{"formula": "Zr4CuGa", "sg": "P4/mcc", "xc": "MACE-MPA-0 (machine-learned potential)", "cell volume V [Å³]": 239.2, "number of atoms in the cell": 12}
{"formula": "orthorhombic AlCoAg₁₄", "sg": "Cmmm", "xc": "DFT (PBEsol)", "conventional cell volume (Z = 2) [Å³]": 518.1, "volume per atom [Å³]": 16.19}
{"formula": "tetragonal Mg₃Rh₂Cu", "sg": "P4/mmm", "xc": "r2SCAN meta-GGA", "unit cell volume (Z = 1) [Å³]": 88.98}
{"formula": "PbMo2O5(SeO3)2", "sg": "P-1", "xc": "HSE06 hybrid DFT", "conventional cell volume [Å³]": 517.1, "number of formula units Z": 2}
{"formula": "rhombohedral Mg₂Zn₃Se₂Te₃", "sg": "R3m", "xc": "DFT (PBEsol)", "cell volume V (hexagonal axes) [Å³]": 823.9, "number of formula units Z": 3}
{"formula": "tetragonal ZnCdSn₂Sb₄", "sg": "I-4", "xc": "DFT (PBEsol)", "cell volume [Å³]": 522.3, "number of formula units Z": 2}
{"formula": "hexagonal FeSe", "sg": "P6₃/mmc", "xc": "DFT (PBEsol)", "remark": "not the ground state", "unit cell volume (4 atoms) [Å³]": 59.05, "volume per atom [Å³]": 14.76}
{"formula": "orthorhombic Ca₃GaN₃", "sg": "Cmce", "xc": "r2SCAN meta-GGA", "unit cell volume [Å³]": 815.9, "number of formula units Z": 8, "volume per atom [Å³]": 14.57}
{"formula": "V2TaTiC4", "sg": "P2/c", "xc": "GFN1-xTB (tight binding)", "remark": "doubtful: it relaxed to a cell whose proportions differ from the given one's by over 8%", "volume of the conventional unit cell [Å³]": 132.8, "number of atoms in the cell": 16, "volume per atom [Å³]": 8.299}
{"formula": "tetragonal PbCu₂O₄", "sg": "I4₁/a", "xc": "r²SCANh", "volume of the conventional unit cell (Z = 4) [Å³]": 301.0, "volume per atom [Å³]": 10.75}
{"formula": "hexagonal LuYB₄", "sg": "P6/mmm", "xc": "r2SCAN meta-GGA", "unit cell volume [Å³]": 69.72, "number of atoms in the cell": 6, "volume per atom [Å³]": 11.62}
{"formula": "Zr2TiRh3", "sg": "Immm", "xc": "r2SCAN meta-GGA", "conventional cell volume (12 atoms) [Å³]": 204.2, "volume per atom [Å³]": 17.02}
{"formula": "In2AlAs3", "sg": "Cmc21", "xc": "DFT (PBEsol)", "cell volume V [Å³]": 629.0, "number of formula units Z": 4}
{"formula": "Mn₃SnN antiperovskite", "xc": "r2SCAN meta-GGA", "volume of the conventional unit cell (5 atoms) [Å³]": 68.25, "volume per atom [Å³]": 13.65}
{"formula": "rhombohedral In₂Al₅P₇", "sg": "R3m", "xc": "PET-MAD-S 1.6 (machine-learned potential)", "conventional cell volume (hexagonal axes) [Å³]": 921.6, "number of formula units Z": 3, "volume per atom [Å³]": 21.94}
{"formula": "orthorhombic Nb₂TiVO₈", "sg": "Pmmm", "xc": "r2SCAN meta-GGA", "cell volume [Å³]": 133.3, "number of atoms in the cell": 12, "volume per atom [Å³]": 11.11}
{"formula": "Co4Cu3Ag3Al4", "sg": "P-1", "xc": "DFT (PBEsol)", "cell volume (Z = 1) [Å³]": 179.5}
{"formula": "rhombohedral LiSnAs", "sg": "R-3m", "xc": "DFT (PBEsol)", "unit cell volume (hexagonal axes, 18 atoms) [Å³]": 391.5}
{"formula": "Ag4SnSiS6", "sg": "Cm", "xc": "PET-MAD-S 1.6 (machine-learned potential)", "unit cell volume (24 atoms) [Å³]": 547.8}
{"formula": "hexagonal Hf₂CAs", "sg": "P6₃/mmc", "xc": "r2SCAN meta-GGA", "conventional cell volume (8 atoms) [Å³]": 126.7}
{"formula": "monoclinic NaRhF₄", "sg": "P2₁/c", "xc": "r2SCAN meta-GGA", "unit-cell volume (Z = 2) [Å³]": 146.9}
{"formula": "Cu2Sb-type MnAlGe", "sg": "P4/nmm", "xc": "r2SCAN meta-GGA", "unit cell volume (Z = 2) [Å³]": 89.16, "volume per atom [Å³]": 14.86}
{"formula": "tetragonal Ta₈Pt", "sg": "I4/mmm", "xc": "r2SCAN meta-GGA", "cell volume V (Z = 2) [Å³]": 316.8}
{"formula": "tetragonal Ag₂CuAl", "sg": "P4mm", "xc": "r2SCAN meta-GGA", "unit cell volume (4 atoms) [Å³]": 60.51, "volume per atom [Å³]": 15.13}
{"formula": "diamond (C)", "xc": "RPBE", "unit cell volume (8 atoms) [Å³]": 46.19}
{"formula": "cubic Cu₆Ga₂N", "sg": "Fm-3m", "xc": "r²SCAN-L", "cell volume V [Å³]": 442.3, "number of formula units Z": 4}
{"formula": "monoclinic TlScCl₂F₄", "sg": "C2/m", "xc": "PET-MAD-S 1.6 (machine-learned potential)", "cell volume [Å³]": 286.0, "number of formula units Z": 2}
{"formula": "Mg2Hg4S2TeSe3", "sg": "P1", "xc": "PET-OMat-S+D3(BJ) (machine-learned potential)", "volume of the unit cell (Z = 1) [Å³]": 334.3}
{"formula": "La2CoGaSb", "sg": "P4/mmm", "xc": "MACE-MPA-0 (machine-learned potential)", "conventional cell volume [Å³]": 131.8, "number of formula units Z": 1}
{"formula": "rhombohedral Fe₃GaBi", "sg": "R-3m", "xc": "PET-OMat-S (machine-learned potential)", "conventional cell volume (hexagonal axes) [Å³]": 467.5, "number of formula units Z": 6}
{"formula": "orthorhombic ZrNb₃", "sg": "Cmmm", "xc": "MACE-MPA-0 (machine-learned potential)", "volume of the conventional unit cell (Z = 2) [Å³]": 154.8}
{"formula": "monoclinic PmTaO₄", "sg": "P2₁/c", "xc": "r2SCAN meta-GGA", "unit cell volume [Å³]": 313.7, "number of atoms in the cell": 24}